TaNbW2 [Fm-3m], (110) surface, 11.3 Å slab
functional: DFT (LDA)
work function φ: 4.91 eV

TbPdIn [P-62m], (10-10) surface, 6.6 Å slab
functional: DFT-PBEsol
work function φ: 3.11 eV

CoCu3Al5 [I-4m2], (100) surface, 8.0 Å slab
functional: DFT-PBEsol
work function φ: 4.40 eV

Sc5SbSe5 [C2/m], (101) surface
functional: DFT-r2SCAN
work function φ: 3.66 eV

Y3Si [Pnma], (001) surface, top layer Si, then Y
functional: DFT-r2SCAN
work function φ: 3.36 eV

Ca2AuGa7 [P4mm], (001) surface, ending in half a plane of Ca over Ga
functional: DFT-r2SCAN
work function φ: 3.12 eV

Ta5Mo2 [R-3m], (0001) surface, 13.0 Å film
functional: DFT-HSE06
work function φ: 3.59 eV

La6CO5 [C2/m], (010) surface, 5.5 Å slab
functional: WC
work function φ: 1.04 eV

Tc5Si3 [I4/mcm], (321) surface
functional: DFT-r2SCAN
work function φ: 4.58 eV

HfVGe [I4/mmm], (114) surface
functional: DFT-r2SCAN
work function φ: 3.99 eV

ScSe [P63/mmc], (10-12) surface
functional: DFT-r2SCAN
work function φ: 3.03 eV

Y5Pt3 [P63/mcm], (0001) surface, top layer 2 Y, then Y3Pt3
functional: DFT-r2SCAN
work function φ: 2.57 eV

Hf3NbC4 [R-3m], (01-18) surface, top layer Hf3NbC4, then Hf3NbC4
functional: DFT-r2SCAN
work function φ: 3.72 eV

MnFe2Ni2 [P4/mmm], (110) surface, 3.5 Å slab
functional: DFT-r2SCAN
work function φ: 4.35 eV

MgLaGa2Al [I-4m2], (100) surface, 10.8 Å film
functional: DFT-PBEsol
work function φ: 3.92 eV

Cs4NbO4 [I-4], (130) surface
functional: r²SCAN+rVV10
work function φ: 1.80 eV